compound; symmetry; method; result
cesium potassium cadmium fluoride CsKCd2F6; P4/mmm, tetragonal; r2SCAN; cell volume (10 atoms) 173.6 Å³
Ag2ZnGeSe3Te; Ama2, orthorhombic; PBEsol; volume of the unit cell (Z = 4) 818.8 Å³